Calculated properties

Crystal  Space group  System  Functional  Remark  Result
Zr₃HgO(111) surface  Pm3̄m  -  r²SCAN+rVV10  -  work function 4.20 eV
Y₆As₅P  C2/m  -  DFT (r2SCAN)  -  interband part of Im ε(ω) at a photon energy of 3 eV 9.4; interband part of Im ε(ω) at a photon energy of 5 eV 9.2
rhombohedral LaAlO3  R-3c  interstitial H next to interstitial H  PBE0  -  binding energy of the complex (energy cost of separating the pair) for Hᵢ⁺¹ + Hᵢ⁺¹ ⇌ (Hᵢ-Hᵢ)⁺² 0.06 eV; binding energy of the complex (energy cost of separating the pair) for Hᵢ⁻¹ + Hᵢ⁺¹ ⇌ (Hᵢ-Hᵢ)⁰ 1.93 eV
Li₂Ga  Cmcm  uniaxially strained by +1% along [010]  hybrid DFT (HSE06)  -  frequency of the lowest Γ-point optical mode (negative values denote imaginary frequencies) 79.75 1/cm
Dy₂Ga₂Al  C2/m  -  DFT (r2SCAN)  -  modulus of rigidity (G) 54 GPa; elastic modulus (E) 131 GPa
melt-quenched amorphous FeCoB (atomic ratio Fe:Co:B = 52:13:35)  -  -  DFT (r2SCAN)  a learned potential made the glass  gravimetric density 7.178 g/cm3; CN_avg 11.8; bond length averaged over all bonds 2.372 Å; formation energy per atom -0.0413 eV per atom
LaSiP₃  P2₁/c  -  HSE06 + SOC  -  intrinsic carrier density at 900 K 6.3e+16 cm⁻³
FeInUSe₃  Cmcm  -  r²SCAN+rVV10  -  magnetization 0.076 T; Fermi-level spin polarization -100 %
Se2S  P21  at 2 GPa  DFT-LDA  -  directional harmonic mean hole mass ⟨1/mh*⟩⁻¹ 0.732 m0
MnGeF4  Pmn21  -  hybrid DFT (HSE06)  -  max. abs. magnetic moment per Mn atom (within atomic spheres) 4.21 μB
KAg2SbS4  I-42m  electrons  HSE06 + SOC  -  thermoelectric power (TEP) at 300 K with doping of 1e+18 per cubic centimetre -327 μV/K; thermoelectric power (TEP) at 300 K with doping of 1e+19 per cubic centimetre -147 μV/K; thermoelectric power (TEP) at 300 K with doping of 1e+20 per cubic centimetre -40 μV/K
Sr2CaPbS4  P2/m  -  r²SCAN+rVV10 shifted to the HSE06 gap  -  n∞ 2.36; electronic part of the relative permittivity (εel) 5.57; optical constant n at 589 nm 2.49; birefringence in the long-wavelength limit 0.025; Δn(589 nm) 0.031; Vd 14
TiVInC  P6̄m2  -  DFT (r2SCAN)  -  DOS at the Fermi level 0.42 per eV per atom
La₂Co₂Sn  Cmmm  -  r²SCAN + SOC  -  magnetocrystalline anisotropy constant 1.19 MJ/m³; MAE 0.44 meV per magnetic atom
Mg₅AgIn₆  Immm  -  DFT (r2SCAN)  -  principal EFG component Vzz at the Ag site 0.76 ×10²¹ V/m²; quadrupole asymmetry parameter for silver 0.81
Ca₂Au₂PSb  P3m1  -  DFT (PBEsol)  -  frequency of the lowest Γ-point optical mode (negative values denote imaginary frequencies) 54.53 1/cm